Computed values

Within r2SCAN meta-GGA, Ga12FeDy4 (No. 229) is found to have a colour CIELAB (L*) of 83, a colour CIELAB (a*) of 0.00, a colour CIELAB (b*) of -1 and a colour CIELAB (C*) of 1.
Within r2SCAN meta-GGA, BaCu2H4 (Cc) is found to have a volume of 13 Å³ per atom.
Within HSE06 hybrid DFT, the Al2Ba2S5(010) surface (No. 15) (outermost layer S, subsurface 2 S, from the bulk band edges) is found to have a surface ionization energy of 6.4 eV.
Cs2BaPu2O7 (I4/mmm) was studied in r2SCAN+U, where its sizes of spin moments (with spin-orbit coupling, Pu) equals 2.47 μB.
Within r2SCAN+rVV10, HfCoS3 (No. 62) is found to have a largest atomic moment of 2.15 μB, a magnetisation of 0.00 T and a lead of parallel spins over the best other order of -76 meV per magnetic atom.
Within r2SCAN meta-GGA, InZn3Au4Sr2 (No. 115) is found to have an interband ε2 (0.5 eV) of 82, an interband ε2 (0.75 eV) of 64, an interband ε2 (1 eV) of 37, an interband ε2 (1.25 eV) of 32, an interband ε2 (1.5 eV) of 26 and an interband ε2 (2 eV) of 14.
Within r2SCAN meta-GGA, melt-quenched amorphous Fe78Nb9P13 (remark: a learned potential made the glass; some cells are partly ordered) is found to have a harmonic heat capacity (500 K) of 0.431 J/(g K) and a harmonic heat capacity (600 K) of 0.435 J/(g K).
Within r2SCAN meta-GGA, TlSb4F13 (No. 82) is found to have an electronic permittivity of 2.76, a refractive index of 1.66, a birefringence of 0.028, a reflectance below the gap of 0.062, an electronic polarisability of 26.5 Å³ per formula unit and a highest polar longitudinal frequency of 584 cm-1.
Within r2SCAN shifted to the HSE06 gap, Al2SrP2 (No. 194) is found to have a refractive index at long wavelengths of 2.99, an electronic permittivity of 8.95, a refractive index at 589 nm of 3.60, a birefringence at long wavelengths of 0.130, a birefringence at 589 nm of 0.741 and an onset of direct absorption at 1 per μm of 2.07 eV.
Y3SnSe2 (Immm) was studied in r2SCAN+rVV10, where its nearest neighbours (Y–Se) equals 2.94 Å and its nearest neighbours (Y–Sn) equals 2.96 Å.
Within r2SCAN+rVV10, Pd2NpSb (No. 62) (remark: the magnetic order is undecided) is found to have a net magnetic moment of 0.0 μB per atom.
Within r2SCAN+U+rVV10, CoUI6 (P-1) is found to have a hole mass (along a) of 8.5 m_e.
Within r2SCAN + spin-orbit coupling, PtPdNiMn (No. 47) is found to have an orbital moments (spins along a, Ni) of 0.041 μB.
SnInAu (No. 2) was studied in r2SCAN meta-GGA, where its unscreened plasma energy of free electrons equals 5.96 eV, its least unscreened plasma energy over polarisations equals 4.96 eV, its lowest plasmon equals 12.38 eV, its plasmonic quality −ε1/ε2 at 633 nm equals 0.59, its sunlight absorbed by an opaque piece equals 27 % and its daylight through a 10 nm film equals 14 %.
Within HSE06 hybrid DFT, Cr2ScMnSe6 (No. 146) is found to have a calculated band gap of 0.0 eV.
AuIrLa4 (No. 11) was studied in r2SCAN meta-GGA, where its unscreened plasma energy of free electrons equals 2.87 eV, its least unscreened plasma energy over polarisations equals 2.59 eV, its lowest plasmon equals 11.51 eV, its plasmonic quality −ε1/ε2 at 633 nm equals 0.67, its sunlight absorbed by an opaque piece equals 37 % and its daylight through a 10 nm film equals 35 %.